{"formula": "triclinic HfZrO4(001) [baddeleyite (001)]/chalcopyrite CuBS2(101)", "xc": "r2SCAN+rVV10 with HSE06 band edges", "valence band lineup (HfZrO4 measured from CuBS2) [eV]": -2.36, "conduction band lineup (HfZrO4 measured from CuBS2) [eV]": 0.272}